Calculated properties

rhombohedral Sc$_3$GaO$_6$ (space group #148) / r2SCAN meta-GGA / electron effective mass: 3.70 m_0